{"compound": "monoclinic V2Cr2C3", "space_group": "#12", "method": "r²SCAN", "V/N [Å^3/atom]": 10}
{"compound": "monoclinic Sc3Pd4Zn2", "space_group": "#12", "method": "r²SCAN", "V/N [Å^3/atom]": 17}
{"compound": "Co4InGe6", "space_group": "I-42m", "method": "r²SCAN", "V/N [Å^3/atom]": 15}
{"compound": "orthorhombic SrNi2Ge2", "space_group": "#69", "method": "HSE03", "V/N [Å^3/atom]": 18}